{"formula": "O12 Ru1 Y6", "sg": "R-3", "xc": "r2SCAN", "bulk over shear modulus": 2.40, "longitudinal sound speed [km/s]": 6.65, "transverse sound speed [km/s]": 3.44, "mean sound speed [km/s]": 3.85, "Debye temperature [K]": 482, "minimum lattice thermal conductivity [W/(m K)]": 1.3}
{"formula": "ordered ZnTe0.5Se0.5", "sg": "I-42d", "xc": "r2SCAN+rVV10 with HSE06 band edges", "p type limit above valence band [eV]": -0.48, "n type limit below conduction band [eV]": 0.21}
{"formula": "Cl1 N1 O6", "sg": "C2/c", "xc": "r2SCAN+rVV10", "electron density of states mass [m_e]": 35, "effective density of conduction states at 300 K [per cm³]": 5.2e+21, "distance to the next conduction band [eV]": 0.00, "hole mass [m_e]": 15, "hole density of states mass [m_e]": 19, "effective density of valence states at 300 K [per cm³]": 2.1e+21}
{"formula": "Ag2 Ca1 Mg1", "sg": "P4/mmm", "xc": "r2SCAN", "states at the Fermi level per eV per atom of its element (Ca 3d)": 0.47, "states at the Fermi level per eV per atom of its element (Ag 4d)": 0.027}
{"formula": "Au7 La1 Zn5", "sg": "Imm2", "xc": "r2SCAN", "mean Bader basin volume (La) [Å³]": 20.0, "mean Bader basin volume (Au) [Å³]": 20.9, "mean Bader basin volume (Zn) [Å³]": 12.2}
{"formula": "Ag3InSnBi", "sg": "R3", "case": "+3% shear strain between [0001] and [1-100]", "xc": "r2SCAN", "computed band gap [eV]": 0.0}
{"formula": "ordered Mg0.75Zn1.25Ge", "sg": "P-43m", "xc": "PET-OMAD-S (machine-learned potential)", "remark": "doubtful: the cell and its end members may not have kept one structure", "energy of mixing from Mg2Ge and Zn2Ge in the Fm-3m structure [meV/atom]": -10.29}
{"formula": "Fm-3m Cu(110) on P21/c NdCuS2(001)", "xc": "r2SCAN+rVV10", "shortest distance across [Å]": 2.21, "interface dipole [eV]": 0.196}
{"formula": "Pt3 Si2 Sr1", "sg": "P63/mmc", "xc": "r2SCAN", "volume [Å³/atom]": 19}
{"formula": "Fe21 Mg7 N1 O39 Zn2", "sg": "P1", "xc": "r2SCAN", "shear modulus [GPa]": 73, "Young's modulus [GPa]": 193}
{"formula": "Ag2 Ba1 In2 Mg1", "sg": "P-3m1", "xc": "r2SCAN", "nearest neighbours (Ag–In) [Å]": 2.77, "nearest neighbours (Mg–Ag) [Å]": 3.03, "nearest neighbours (Ba–In) [Å]": 3.66}
{"formula": "NbW2Mo4", "sg": "I4mm", "case": "(100) surface, 7.9 Å film", "xc": "HSE06", "computed band gap [eV]": 0.0}
{"formula": "Pd1 Sn3 Sr1", "sg": "I4mm", "xc": "PBEsol + spin-orbit coupling", "plasma energy [eV]": 4.4, "root mean square Fermi speed [×10⁶ m/s]": 0.75, "states of both spins at Fermi level [per eV per atom]": 0.34, "electron phonon coupling lambda": 0.40, "transport electron phonon coupling": 0.39, "phonon energy below which half of the transport coupling lies [meV]": 9.4}
{"formula": "As4 Cd1 Mg1 Si2", "sg": "I-4", "case": "silver on the magnesium site", "xc": "r2SCAN, against HSE06's band edges", "defect's donor level, below the conduction-band bottom [eV]": 1.71, "defect's acceptor level, above the valence-band top [eV]": 0.57, "defect's deepest level, from the nearer band edge [eV]": 0.57, "peak of the defect's emission [eV]": 1.21, "defect's classical barrier to capture [eV]": 3.51}
{"formula": "B4 Eu1 O7", "sg": "Pmn21", "xc": "r2SCAN", "switching barrier upper bound [meV/atom]": 454, "ideal switching field upper bound [MV/cm]": 140, "non-polar reference's energy above the crystal [meV/atom]": 454}
{"formula": "H6 Na1 Ru1 Y1", "sg": "F-43m", "case": "antisite ruthenium on the yttrium sublattice", "xc": "r2SCAN with HSE06 band edges", "remark": "further charges may be stable", "emission width at 300 K (electron capture at charge +1) [eV]": 0.53}